Computed values

GGA-PBEsol predicts that Na₂Se (space group Fm3̄m, no. 225) (lattice parameters set to Na₂S values) has a computed Eg^dir of 2.335 eV.

PET-OMat-S (machine-learned potential) predicts that CdZn2S2Se (space group I-4m2) has a lattice thermal conductivity (κxx + κyy + κzz)/3 at 300 K of 11.80 W/m-K, a κ_lat ⊥ c at 300 K of 12.70 W/m-K and an average lattice thermal conductivity of the isotopically pure crystal at 300 K of 12.27 W/m-K.

GGA-PBE predicts that MnP2O6 (space group C2) has a heat of formation of -1.97 eV per atom.

r2SCAN+rVV10 gives K₃Au₄Zn₅ (space group R3m, no. 160) a transport spin polarization (negative if minority spins dominate) of 0.0 %, an rms electron velocity at the Fermi level of 6.90 10⁵ m/s, a ħω_p (minimum over directions) of 3.52 eV, a ρλ of 23.1 10⁻¹⁶ Ω m², a resistivity–mean free path product along the most favorable axis of 21.0 10⁻¹⁶ Ω m² and a worst-axis ρλ product of 28.6 10⁻¹⁶ Ω m².